Computed values

According to r2SCAN, against HSE06's band edges, interstitial Cu in Sr6ZrO8 (Fm-3m) has a position of the defect's donor level below E_CBM of 1.61 eV, a depth of the defect's deepest level from the nearer band edge of 1.61 eV and an energy of the defect's acceptor level (E_VBM = 0) of 3.69 eV.
According to a hydrogen-like model (on r2SCAN+rVV10's band mass), lithium at an interstitial site in CdSnAsP (I212121) (remark: a hydrogen-like estimate) has a position of the defect's donor level below E_CBM of 0.00 eV and a depth of the defect's deepest level from the nearer band edge of 0.00 eV.
According to r2SCAN+rVV10, against HSE06's band edges, antimony on the tellurium site in ordered Mg0.5Zn0.5Te (P-4m2) has a position of the defect's donor level below E_CBM of 2.44 eV, an energy of the defect's acceptor level (E_VBM = 0) of 0.89 eV and a depth of the defect's deepest level from the nearer band edge of 0.89 eV.
At the r2SCAN, against HSE06's band edges level, nickel at an interstitial site in δ′-SrSiO3 shows a position of the defect's donor level below E_CBM of 2.56 eV, an energy of the defect's acceptor level (E_VBM = 0) of 5.24 eV and a depth of the defect's deepest level from the nearer band edge of 2.60 eV.
According to r2SCAN+rVV10, against HSE06's band edges, Sn on V's site in V2O5 (C2/m) has a position of the defect's donor level below E_CBM of 1.31 eV, an energy of the defect's acceptor level (E_VBM = 0) of 1.82 eV, a depth of the defect's deepest level from the nearer band edge of 1.56 eV, a peak emission energy Eem of the defect of 0.88 eV and a defect capture barrier Eb (classical) of 0.22 eV.
At the r2SCAN, against HSE06's band edges level, copper on the magnesium site in Mg2NBr (Pna21) shows a position of the defect's donor level below E_CBM of 2.58 eV, an energy of the defect's acceptor level (E_VBM = 0) of 1.93 eV and a deepest-level depth for Cu of 1.24 eV.
At the r2SCAN, against HSE06's band edges level, Sb on S's site in HgCd4S5 (R3m) shows a position of the defect's donor level below E_CBM of 0.67 eV, an energy of the defect's acceptor level (E_VBM = 0) of 0.94 eV and a depth of the defect's deepest level from the nearer band edge of 0.67 eV.
According to a hydrogen-like model (on r2SCAN's band mass), Sn on In's site in bixbyite In2O3 (Ia-3) (remark: a hydrogen-like estimate) has a position of the defect's donor level below E_CBM of 0.03 eV and a depth of the defect's deepest level from the nearer band edge of 0.03 eV.
According to r2SCAN, against HSE06's band edges, vanadium on the bismuth site in orthorhombic Bi2SiO5 (Cmc21) has a position of the defect's donor level below E_CBM of 1.82 eV, an energy of the defect's acceptor level (E_VBM = 0) of 3.21 eV and a depth of the defect's deepest level from the nearer band edge of 1.95 eV.
According to r2SCAN, against HSE06's band edges, phosphorus at an interstitial site in ordered In0.5Al0.5N (Pna21) has a position of the defect's donor level below E_CBM of 0.59 eV and a depth of the defect's deepest level from the nearer band edge of 1.01 eV.
According to r2SCAN, against HSE06's band edges, hydrogen at an interstitial site in NaGaGeO4 (R3) has a position of the defect's donor level below E_CBM of 0.92 eV, a depth of the defect's deepest level from the nearer band edge of 0.92 eV and a formation energy of interstitial H⁺ with the Fermi level at the valence band maximum (H2 gas reference) of -2.49 eV.
At the r2SCAN, against HSE06's band edges level, Na on Mg's site in LiMg15Al2Te18 (P-1) shows a position of the defect's donor level below E_CBM of 1.37 eV, an energy of the defect's acceptor level (E_VBM = 0) of 1.50 eV and a depth of the defect's deepest level from the nearer band edge of 1.37 eV.